Compound & Space group & Functional & Result \\
\hline
Sr2PtH6 & Cmce, no. 64 & r2SCAN meta-GGA & unit cell volume (36 atoms) 435.2 Å³ \\
KGaSe2 & I-4m2, no. 119 & r²SCAN+rVV10 & cell volume V 205.8 Å³; number of formula units Z 2 \\